DFT (r2SCAN) predicts that CrFeRu2 (Amm2) has a Cr 3d contribution to N(EF) in states per eV per Cr atom of 0.88, a Fe 3d contribution to N(EF) in states per eV per Fe atom of 0.79 and a Ru 4d contribution to N(EF) in states per eV per Ru atom of 0.86.
DFT (r2SCAN) predicts that Ti2MnAu (P4/mmm) has an optical absorption per unit volume of a small spherical particle in water between 400 and 700 nm of 17 μm²/μm³ and an optical absorption per unit volume of a small spherical particle in water between 700 and 1350 nm of 5.2 μm²/μm³.